{"compound": "Nb8Tl", "space_group": "Fmmm", "method": "GGA-PBEsol", "Debye characteristic temperature from elastic data [K]": 304.4}
{"compound": "Mn2Ir4TlAl", "space_group": "P4/mmm", "method": "HSE", "remark": "not the ground state", "calculated bandgap energy [eV]": 0.00}
{"compound": "LaPd5Si2", "space_group": "Immm", "method": "r²SCAN", "C11 [GPa]": 188, "C12 [GPa]": 107, "C13 [GPa]": 111, "C22 [GPa]": 273, "C23 [GPa]": 98.6, "C33 [GPa]": 201}
{"compound": "Y6RuZn5", "space_group": "Cmmm", "method": "r²SCAN", "Y-4d N(E_F) per eV per Y atom": 0.78, "Ru-4d N(E_F) per eV per Ru atom": 0.25, "Zn-3d N(E_F) per eV per Zn atom": 0.013}
{"compound": "PdCu2Zn", "space_group": "I-4m2", "method": "r²SCAN", "atomic volume [Å³ per atom]": 12.8}
{"compound": "tetragonal ordered Ba0.5Ca0.5Si2", "space_group": "#119", "method": "HSE", "calculated bandgap energy [eV]": 0.00}
{"compound": "orthorhombic HgZn2S3", "space_group": "#43", "system": "S_Hg center", "method": "HSE", "ε(+2/+1) − E_v [eV]": 0.00, "E_c − ε(+2/+1) [eV]": 2.10, "ε(+1/0) − E_v [eV]": 0.63, "E_c − ε(+1/0) [eV]": 1.48, "ε(0/−2) − E_v [eV]": 1.69, "E_c − ε(0/−2) [eV]": 0.41}
{"compound": "ZrNb4Mo", "space_group": "C2/m", "method": "r²SCAN", "absolute value of the nuclear quadrupole coupling constant of molybdenum [MHz]": 2.54, "max. NQR freq. (Mo) [MHz]": 0.739}
{"compound": "tetragonal ordered Ga0.5Al0.5Sb", "space_group": "#115", "method": "r2SCAN+rVV10 shifted to the HSE06 gap", "calculated E_onset − E_g [eV]": 0.22, "direct optical absorption onset E_onset at 10 μm⁻¹ [eV]": 2.28, "direct optical absorption coefficient α at λ = 589 nm [per μm]": 3.7, "ideal solar cell efficiency for a 0.5 μm thick absorber with direct absorption only [%]": 24.6}
{"compound": "rhombohedral BaAgB9O15", "space_group": "#161", "method": "r²SCAN", "barrier height for polarisation switching, upper bound [meV per atom]": 3.6, "polar well depth ΔE per atom (upper bound) [meV per atom]": 3.6, "upper limit on the intrinsic ferroelectric switching field E_sw [MV/cm]": 7.4, "E_nonpolar − E_polar [meV per atom]": 3.6}
{"compound": "La10Tc2Br15", "space_group": "P-1", "method": "r2SCAN+rVV10", "VBM offset between the two spin channels [eV]": 0.06, "onset of opposite-spin states above the bottom of the conduction band [eV]": 0.02}
{"compound": "rhombohedral YZrP2", "space_group": "#166", "method": "r²SCAN", "DOS at the Fermi level [per eV per atom]": 0.39}
{"compound": "orthorhombic bismuth oxysulfide", "space_group": "#58", "system": "(001) surface plane, 5.7-Å-thick slab", "method": "r²SCAN", "calculated lowest direct bandgap [eV]": 0.400}
{"compound": "Hf2Co5AlB2", "space_group": "P4/mbm", "method": "r²SCAN", "calculated bandgap energy [eV]": 0.00}
{"compound": "film of Zr3Fe on Si(001)", "method": "r2SCAN with HSE06 band edges", "remark": "this method failed its lab check", "n-type Schottky barrier height [eV]": 0.32, "p-type Schottky barrier height [eV]": 0.80}
{"compound": "P63/mmc Tb(0001) on Imma Zn2SnO4(011) [spinel (111)], fit 2", "method": "r2SCAN+rVV10", "minimum atom–atom distance between film and substrate [Å]": 2.14, "dipole-induced potential shift at the interface [eV]": -2.92}
{"compound": "trigonal RhSCl", "space_group": "#156", "method": "r2SCAN+rVV10", "energy above the convex hull [meV per atom]": 11, "cohesion energy [eV/atom]": 4.19, "volumetric mass density [g cm⁻³]": 4.93}
{"compound": "a-(B2O3)0.342(MgO)0.349(SiO2)0.174(CaO)0.134", "method": "r2SCAN+rVV10", "remark": "a learned potential made the glass; this method failed its lab check; its conductivities tend to be low", "100 K thermal conductivity by the Allen-Feldman (AF) method [W/m·K]": 0.430, "150 K thermal conductivity by the Allen-Feldman (AF) method [W/m·K]": 0.592, "200 K thermal conductivity by the Allen-Feldman (AF) method [W/m·K]": 0.701, "250 K thermal conductivity by the Allen-Feldman (AF) method [W/m·K]": 0.777, "400 K thermal conductivity by the Allen-Feldman (AF) method [W/m·K]": 0.909, "500 K thermal conductivity by the Allen-Feldman (AF) method [W/m·K]": 0.959}
{"compound": "monoclinic Rb5PaSe5", "space_group": "#12", "method": "r2SCAN+rVV10", "first-neighbor distance r(Pa–Se) [Å]": 2.73, "first-neighbor distance r(Rb–Se) [Å]": 3.22}
{"compound": "cubic La2IrRh", "space_group": "#225", "method": "PET-OMat-S (machine-learned potential)", "remark": "without LO-TO splitting", "highest optical phonon frequency at Γ [cm-1]": 117}
{"compound": "rhombohedral Sr2AsCl", "space_group": "#166", "method": "HSE", "second-order elastic constant C13 [GPa]": 16.55, "second-order elastic constant C33 [GPa]": 39.45, "second-order elastic constant C44 [GPa]": 14.99, "isotropic Poisson ratio (VRH)": 0.254, "isotropic aggregate V_P [km s⁻¹]": 3.734, "transverse sound velocity v_t of the polycrystalline aggregate [km s⁻¹]": 2.144}
{"compound": "tetragonal Sr2MgAg3Ga4", "space_group": "#115", "method": "r²SCAN", "absolute value of the nuclear quadrupole coupling constant of magnesium [MHz]": 2.37, "max. NQR freq. (Mg) [MHz]": 0.712}
{"compound": "tetragonal Ca2LaAgF8", "space_group": "#139", "system": "evaluated at temperature T = 300 K", "method": "r²SCAN", "50% thermal conductivity accumulation frequency at 100 nm grain size [cm-1]": 65, "90% thermal conductivity accumulation frequency at 100 nm grain size [cm-1]": 233}
{"compound": "monoclinic LiPaTa2O8", "space_group": "#12", "method": "r²SCAN", "electric field gradient (EFG) V_zz at tantalum nuclei [×10²¹ V/m²]": 24.9, "EFG asymmetry parameter η at the Ta site": 0.45, "absolute value of the nuclear quadrupole coupling constant of tantalum [MHz]": 1908, "max. NQR freq. (Ta) [MHz]": 400}